First-principles data

orthorhombic SrIn2O4 [Pnma], N dopant on an O site (N(O)), Wyckoff 4c, x = 0.29, y = 0.25, z = 0.83, in the chemical potential limit that most favors the defect; r2SCAN with HSE06 band edges; defect formation enthalpy with the Fermi energy at midgap: 2.68 eV
monoclinic Sr3TaO6 [C2/m]; r2SCAN; average partial charge on strontium by Bader partitioning: 1.61 e; average partial charge on tantalum by Bader partitioning: 3.01 e; average partial charge on oxygen by Bader partitioning: -1.31 e